Calculated properties

Task: estimate the r²SCAN result for Be4GeSiSe4 (R3m, rhombohedral) (temperature: 300).
Answer: r2SCAN Boltzmann-transport lattice thermal conductivity κl along the best-conducting direction at room temperature 56.11 W/mK, average LTC at room temperature excluding isotope scattering, from r2SCAN Boltzmann transport calculations 70.69 W/mK, r2SCAN BTE 4ph share of heat-carrying phonon scattering at room temperature 6.4 %, Λ50 at room temperature (phonon BTE, r2SCAN) 115.2 nm, κL along a at room temperature (BTE, r2SCAN) 56.11 W/mK and lattice thermal conductivity along the b axis at room temperature (BTE, r2SCAN) 56.11 W/mK

Task: estimate the HSE06 result for magnesium on the potassium site (Mg_K) in Mg2K2AsP (P4mm, tetragonal) (1b position, fractional coordinates 0.5, 0.5, 0.28).
Answer: ε(+/0) − Ev 1.56 eV, Ec − ε(+/0) 0.71 eV, ε(0/-) − Ev 1.87 eV and Ec − ε(0/-) 0.40 eV